{"compound": "Sr2MgSbAs", "space_group": "Cmc21", "method": "r²SCAN+rVV10", "vibrational free energy (50 K) [meV/atom]": 24, "vibrational free energy (100 K) [meV/atom]": 19, "vibrational free energy (200 K) [meV/atom]": -4, "vibrational free energy (298 K) [meV/atom]": -39, "vibrational free energy (600 K) [meV/atom]": -190, "vibrational free energy (1000 K) [meV/atom]": -450}
{"compound": "Cd4Te3Se", "space_group": "R3m", "method": "r²SCAN+rVV10", "electrons per atom (filled shells, Cd 4d)": 10, "band centre from the valence band top (filled shells, Cd 4d) [eV]": -8.34, "electrons per atom (filled shells, Te 5s)": 1.9, "band centre from the valence band top (filled shells, Te 5s) [eV]": -10.82, "electrons per atom (filled shells, Te 5p)": 5.1, "band centre from the valence band top (filled shells, Te 5p) [eV]": -2.02}
{"compound": "In4AsP3", "space_group": "P-43m", "system": "As vacancy", "method": "r²SCAN+rVV10 with HSE06 band edges", "remark": "further charges may be stable", "transition level above valence band (+1/-1) [eV]": 0.78, "transition level below conduction band (+1/-1) [eV]": 0.37}
{"compound": "TiV3O8", "space_group": "Cc", "method": "r²SCAN+U shifted to the HSE06 gap", "refractive index at 589 nm (along b)": 2.53, "refractive index at 589 nm (at 32° from a)": 2.60, "refractive index at 589 nm (at 49° from c)": 2.71}
{"compound": "TaNb3W2Mo6", "space_group": "Immm", "method": "DFT (r2SCAN)", "interband ε2 (3 eV)": 19, "interband ε2 (5 eV)": 22}
{"compound": "BaCa3O4", "space_group": "R-3m", "system": "temperature: 300", "method": "Boltzmann equation in PET-MAD, on a structure that the potential relaxed and DFT didn't", "share of the lattice thermal conductivity that is tunnelling between modes at 300 K by the Boltzmann equation in a learned potential [%]": 28.41, "share of the heat-carrying phonons' scattering that is by four-phonon collisions at 300 K by the Boltzmann equation in a learned potential [%]": 7.3, "free path beyond which half of the heat is carried at 300 K by the Boltzmann equation in a learned potential [nm]": 18.1, "lattice thermal conductivity along a at 300 K by the Boltzmann equation in a learned potential [W/(m K)]": 2.08, "lattice thermal conductivity along b at 300 K by the Boltzmann equation in a learned potential [W/(m K)]": 2.08, "lattice thermal conductivity along c at 300 K by the Boltzmann equation in a learned potential [W/(m K)]": 2.04}
{"compound": "TlAgRe2O8", "space_group": "C2/m", "method": "r²SCAN+rVV10", "quadrupole coupling size (Re) [MHz]": 386, "highest NQR line (Re) [MHz]": 114}
{"compound": "Ga3Al2P5", "space_group": "I-4m2", "method": "r²SCAN+D3(BJ)+SOC", "volume [Å³/atom]": 20.1}
{"compound": "Ba4Ti11O26", "space_group": "P1", "method": "DFT (r2SCAN)", "bulk modulus [GPa]": 128}
{"compound": "Ba2Al2O5", "space_group": "Imma", "method": "DFT (r2SCAN)", "mean Bader charge (Ba) [e]": 1.53, "mean Bader charge (Al) [e]": 2.55, "mean Bader charge (O) [e]": -1.63}
{"compound": "In2SnS", "space_group": "I-42d", "method": "PET-OMAD-S (machine-learned potential)", "lowest optical phonon at the zone centre (negative if imaginary) [cm⁻¹]": 37.68, "mean lattice thermal conductivity at 300 K [W/(m K)]": 2.785, "lattice thermal conductivity across the c axis at 300 K [W/(m K)]": 2.816, "lattice thermal conductivity along the c axis at 300 K [W/(m K)]": 2.723, "mean lattice thermal conductivity at 300 K with a single isotope of each element [W/(m K)]": 2.805}
{"compound": "LiEuYSe3", "space_group": "C2/m", "method": "hybrid DFT (HSE06)", "calculated least direct gap [eV]": 1.09}
{"compound": "Ba4SnI4", "space_group": "C2/m", "method": "r²SCAN+rVV10 shifted to the HSE06 gap", "calculated onset above band gap [eV]": 0.09, "onset of direct absorption at 10 per μm [eV]": 1.53, "direct absorption at 589 nm [per μm]": 18, "efficiency of an ideal solar cell 0.5 μm thick by direct absorption [%]": 17.0}
{"compound": "ScZr5", "space_group": "P-62m", "method": "DFT (r2SCAN)", "formation energy [eV/atom]": -0.01}
{"compound": "Hf2NbS5Te", "space_group": "Cm", "system": "uniaxial strain ∥ [100]: -1.5%", "method": "v2-sregTM", "density of states within about 0.2 eV of the Fermi level [states/eV per atom]": 0.376}
{"compound": "NiCoGe2Si2", "space_group": "R3m", "method": "DFT (r2SCAN)", "resistivity times mean free path, ρλ (along c) [10⁻¹⁶ Ω m²]": 16.58}
{"compound": "InSbO4", "space_group": "P21/c", "method": "DFT (r2SCAN)", "mean longitudinal polar phonon [meV]": 67}
{"compound": "Ca3CdS4", "space_group": "Pmmm", "method": "r²SCANh", "calculated smallest direct gap [eV]": 3.339, "median energy of the optical transitions [eV]": 7.092}
{"compound": "Co2Rh3Ir4", "space_group": "C2/m", "method": "DFT (r2SCAN)", "states at the Fermi level per eV per atom of its element (Co 3d)": 1.08, "states at the Fermi level per eV per atom of its element (Rh 4d)": 0.97, "states at the Fermi level per eV per atom of its element (Ir 5d)": 0.95}
{"compound": "KBe4As3 (001)", "space_group": "P4/mmm", "method": "DFT (r2SCAN)", "remark": "may be polar", "surface energy [J/m2]": 1.01}
{"compound": "orthorhombic CoGe2(201)/rhombohedral Ba3As2O8(01-12) interface", "method": "r²SCAN+rVV10", "shortest distance across [Å]": 2.00, "interface dipole [eV]": 1.90}
{"compound": "Ni2Cu4Al", "space_group": "R3m", "system": "-1.6% biaxial strain in the (0001) plane", "method": "PET-OMat-S (machine-learned potential)", "volume [Å³/atom]": 11.6}
{"compound": "RbLiAc2S4", "space_group": "Cmcm", "method": "r²SCAN+rVV10", "energy above hull [meV/atom]": 26, "cohesive energy [eV/atom]": 4.96, "density [g/cm³]": 4.78, "formation energy with spin-orbit coupling [eV/atom]": -2.149}
{"compound": "TlMgYCl6", "space_group": "P312", "method": "hybrid DFT (HSE06)", "lowest optical phonon at the zone centre (negative if imaginary) [cm⁻¹]": 34.71}
{"compound": "LiB6C", "space_group": "Amm2", "method": "r²SCAN + SOC", "undoped Seebeck coefficient with scattering by density of states (900 K) [μV/K]": -808}
{"compound": "MnNi2Pt", "space_group": "P4/mmm", "method": "DFT (r2SCAN)", "colour CIELAB (L*)": 82, "colour CIELAB (a*)": -5, "colour CIELAB (b*)": -3, "colour CIELAB (C*)": 6}
{"compound": "I-42d SiO2(101) on R-3c InF3(01-12), fit 2", "method": "r²SCAN+rVV10", "shortest distance across [Å]": 1.59}
{"compound": "Cs2NaIrF6", "space_group": "Fm-3m", "method": "DFT (r2SCAN)", "r2SCAN gap without the coupling [eV]": 2.84}
{"compound": "zinc blende CdS", "space_group": "F-43m", "method": "AMSET without the carriers' screening of phonons (r²SCAN's bands fitted to HSE06's, with spin-orbit coupling)", "share of polar phonons in the pure crystal's scattering of electrons at 900 K [%]": 95, "ratio of the best axis's peak power factor with electrons at 900 K by AMSET to the worst axis's at that doping": 1.0, "peak power factor with electrons at 900 K by AMSET along the best axis [μW/(cm K²)]": 4.0, "conductivity with 10¹⁹ electrons per cm³ at 900 K by AMSET [S/cm]": 68, "mobility with 10¹⁹ electrons per cm³ at 900 K by AMSET [cm²/(V s)]": 42}
{"compound": "Sr2PdPtO6", "space_group": "R-3", "method": "DFT (r2SCAN)", "electron Frohlich coupling": 1.47, "electron polaron binding [meV]": 38, "electron polaron mass [m_e]": 3.6, "mean longitudinal polar phonon [meV]": 25}
{"compound": "Hf3TiO8", "space_group": "P-1", "system": "Cl substituting for O (Cl_O), site multiplicity 2, Wyckoff letter i, coordinates 0.43, 0.66, 0.92", "method": "r²SCAN with HSE06 band edges", "remark": "further charges may be stable", "emission width at 300 K (hole capture at charge 0) [eV]": 0.60}
{"compound": "B20 CrGe", "system": "at 9 GPa", "method": "DFT-LDA", "density of states within about 0.2 eV of the Fermi level [states/eV per atom]": 0.973, "spin polarisation near the Fermi level [%]": 22.66, "largest spin moment on one atom [μB]": 0.687}